Calculated properties

Calculations on GeP4 [P21/c] with r2SCAN meta-GGA (remark: metallic, and in good metals electrons carry most of the heat) yield a K/μ of 2.02, a longitudinal acoustic velocity of 4.62 km s⁻¹, a transverse acoustic velocity of 2.52 km s⁻¹, an average acoustic velocity of 2.81 km s⁻¹, a Debye temperature of 310 K and a κ_min of 0.74 W/mK.
Calculations on cubic Cu6FeGeSe8 [F-43m] with r2SCAN meta-GGA (remark: metallic, and in good metals electrons carry most of the heat) yield a K/μ of 3.96, a longitudinal acoustic velocity of 4.11 km s⁻¹, a transverse acoustic velocity of 1.78 km s⁻¹, an average acoustic velocity of 2.02 km s⁻¹, a Debye temperature of 218 K and a κ_min of 0.56 W/mK.
Calculations on one-dimensional long-period superstructure PdCu3 [P4/mmm] with r2SCAN meta-GGA (remark: metallic, and in good metals electrons carry most of the heat) yield a K/μ of 2.93, a longitudinal acoustic velocity of 4.97 km s⁻¹, a transverse acoustic velocity of 2.41 km s⁻¹, an average acoustic velocity of 2.71 km s⁻¹, a Debye temperature of 348 K and a κ_min of 1.0 W/mK. Experiment gives PdCu3 (disordered fcc (A1), Fm-3m) a Debye temperature of 323 K (calorimetric).
Calculations on monoclinic Ca4RhAu [C2/c] with r2SCAN meta-GGA (remark: metallic, and in good metals electrons carry most of the heat) yield a K/μ of 2.29, a longitudinal acoustic velocity of 3.52 km s⁻¹, a transverse acoustic velocity of 1.85 km s⁻¹, an average acoustic velocity of 2.07 km s⁻¹, a Debye temperature of 202 K and a κ_min of 0.43 W/mK.
Calculations on rock salt LuTe with r2SCAN+rVV10 (remark: metallic, and in good metals electrons carry most of the heat) yield a K/μ of 3.09, a longitudinal acoustic velocity of 3.39 km s⁻¹, a transverse acoustic velocity of 1.61 km s⁻¹, an average acoustic velocity of 1.82 km s⁻¹, a Debye temperature of 180 K and a κ_min of 0.41 W/mK.
Calculations on tetragonal SrFeCoSi2 [I-4m2] with r2SCAN meta-GGA (remark: metallic, and in good metals electrons carry most of the heat) yield a K/μ of 1.07, a longitudinal acoustic velocity of 5.41 km s⁻¹, a transverse acoustic velocity of 3.49 km s⁻¹, an average acoustic velocity of 3.83 km s⁻¹, a Debye temperature of 443 K and a κ_min of 1.0 W/mK.
Calculations on triclinic Rb2Sb2Se3S [P1] with r2SCAN+rVV10 yield a K/μ of 2.49, a longitudinal acoustic velocity of 2.41 km s⁻¹, a transverse acoustic velocity of 1.23 km s⁻¹, an average acoustic velocity of 1.38 km s⁻¹, a Debye temperature of 126 K and a κ_min of 0.26 W/mK.
Calculations on Rb2S2 [P-62m] with r2SCAN+rVV10 yield a K/μ of 2.36, a longitudinal acoustic velocity of 3.26 km s⁻¹, a transverse acoustic velocity of 1.70 km s⁻¹, an average acoustic velocity of 1.90 km s⁻¹, a Debye temperature of 175 K and a κ_min of 0.35 W/mK.